First-principles data

Ru4Ir3 in No. 176 | r²SCAN | resistivity times mean free path along worst axis 9.00 ×10⁻¹⁶ Ω m²
Co2Al2Ge in No. 164 | r²SCAN | resistivity times mean free path along worst axis 16.8 ×10⁻¹⁶ Ω m²
Zr4Ti3Co2 in No. 12 | r²SCAN | resistivity times mean free path along worst axis 29.6 ×10⁻¹⁶ Ω m²
La3Ru2Ga4 in No. 12 | r²SCAN | resistivity times mean free path along worst axis 42.5 ×10⁻¹⁶ Ω m²